DFT results

1T-TaSe2 (P-3m1), under -2.25% of biaxial strain in the (0001) plane by PBE+D3(BJ) -> density of states within about 0.4 eV of the Fermi energy 0.442 states/eV per atom
SrCd2P2 (P-3m1), on the lattice of SrZn2P2 by DFT (PBEsol) -> average nearest-neighbor distance ⟨dNN⟩ 2.576 Å, ⟨d⟩ from the Cd site to its 4 NNs 2.547 Å
NiAgCu2 (I4/mmm) by DFT (r2SCAN) -> average Fermi velocity 6.117 10⁵ m/s, shear modulus (VRH average) 48.16 GPa, Hill-averaged Young's modulus 131.1 GPa, C11 191.4 GPa, C12 135.0 GPa, C13 143.9 GPa
CsTlPo4 (P4/mmm) by r2SCAN+rVV10 -> net magnetization 0.0 μB per atom
HfNi4As2 (P42/mnm), (001) surface, 9.4 Å film by DFT (PBE) -> average nearest-neighbor distance ⟨dNN⟩ 2.398 Å, vertical distance between the film's topmost and bottommost nuclei 7.941 Å, minimum nearest-neighbour distance 2.301 Å
WOBr3 (Immm) by r2SCAN+rVV10 -> enthalpy of formation -1.1 eV/atom [experimental value: WOBr3 (phase not stated): formation enthalpy = -527 kJ/mol (single crystal)]
AuGaO2 (R-3m) by DFT (PBEsol) -> volume per atom 12 Å³ per atom
CsKO (F-43m) by PBE0 -> calculated energy band gap 3.9 eV
Y3ScIn4B4N12 (P3m1) by DFT (PBEsol) -> calculated direct band gap 0.348 eV
Cu2Al4Te7 (C2), interstitial H by DFT (r2SCAN) -> interstitial hydrogen binding energy -1.18 eV, volume occupied by a single inserted H atom -7.5 Å^3, net spin moment change of the simulation cell after inserting one hydrogen atom 0.00 Bohr magnetons
CdCl2-type MnCl2 by DFT (r2SCAN) (remark: not the ground state) -> largest atomic spin magnetic moment 4.528 Bohr magnetons
Cr2MnB12 (Pnnm) by time-dependent r2SCAN -> TDDFT principal electron energy-loss peak position 26.5 eV
Mg3Lu2Sc (P-3m1) by PET-OMAD-S (machine-learned potential) -> enthalpy of formation 0.0 eV/atom
KNaNi2O4 (C2/m), double counting: following, kelvin: 600 by PBEsol+DMFT at 600 K, paramagnetic -> DMFT band gap in the paramagnetic phase 0.0 eV, DMFT long-time local moment along one axis in the paramagnetic state, maximum over sites 1.0 Bohr magnetons, maximum DMFT instantaneous local moment √⟨m_z²⟩ 1.36 Bohr magnetons
SrRuSbO6 (P-31m) by DFT (r2SCAN) -> site magnetic moment (max.) 1.41 Bohr magnetons, magnetization 0.00 T, energy gain of the FM state over the most stable alternative spin configuration -230 meV per magnetic atom
ZrRe2 (P63/mmc) by DFT (r2SCAN) -> enthalpy of formation -0.4 eV/atom